Calculated properties

* Co2NiPd6 (Fmmm): r²SCAN with spin–orbit coupling Co orbital moment for magnetization along the b axis 0.091 μB, Ni orbital moment for magnetization along the b axis 0.077 μB
* Co2WAl (P4/mmm): r²SCAN with spin–orbit coupling local orbital moment on Co for spin quantisation along the c axis 0.065 μB, orbital moment μL of Co for spins parallel to the a axis 0.067 μB